Compound & Space group & Method & Remark & Formation energy from the elements [eV per atom] & experiment \\
\hline
CdNp$_{2}$F$_{11}$ & Ibam, No. 72 & r2SCAN+U & - & -3.4 & - \\
Sr$_{4}$N$_{2}$ICl & R$\bar{3}$m, No. 166 & r2SCAN+rVV10 & - & -1.5 & - \\
Co$_{2}$Si & P$\bar{6}$2m, No. 189 & PBEsol & - & -0.4 & Co2Si (Pnma): formation enthalpy -0.399 eV/atom (298 K) \\
Ta3WTe2S6 & Imm2 & rev-vdW-DF2 & - & -0.8 & - \\
MgSnPSb & I2$_{1}$2$_{1}$2$_{1}$, No. 24 & r2SCAN & - & -0.3 & - \\
RbNaAs$_{2}$O$_{6}$ & C2/c, No. 15 & r2SCAN & - & -1.6 & - \\
GaBiSe & C2/m, No. 12 & rSCAN & doubtful: it includes the strain energy of another functional's geometry & -0.4 & - \\
TiRu$_{2}$RhAl$_{2}$ & Cmmm, No. 65 & optB88-vdW & doubtful: it includes the strain energy of another functional's geometry & -0.8 & - \\
MgPd$_{2}$In & P4/mmm, No. 123 & r2SCAN & - & -0.7 & - \\
BiS$_{2}$ & C2/m, No. 12 & MACE-MPA-0 (machine-learned potential) & doubtful: it includes the strain energy of another functional's geometry & -0.3 & - \\
WNi4Cu & C2/m & r2SCAN & - & 0.0 & - \\
PbAcO2F & P21/m & r2SCAN & - & -2.9 & - \\